Cu₃NbTe₃S (space group R3m, #160), temperature: 300 by PET-OMAD => maximum directional lattice thermal conductivity κ_lat at room temperature (BTE with MLIP force constants) 4.82 W m⁻¹ K⁻¹, lowest directional lattice thermal conductivity at room temperature from the Boltzmann transport equation with a machine-learning interatomic potential 4.45 W m⁻¹ K⁻¹, max-to-min anisotropy ratio of the phonon thermal conductivity at room temperature from BTE calculations with a machine-learned force field 1.08, average isotopically pure lattice thermal conductivity at room temperature (BTE, machine-learning potential) 4.67 W m⁻¹ K⁻¹, average phonon linewidth-to-frequency ratio at room temperature from the Boltzmann transport equation with a machine-learned interatomic potential 1.4 %, phonon MFP at 50% of cumulative κ_L at room temperature from the Boltzmann transport equation with an MLIP 60.1 nm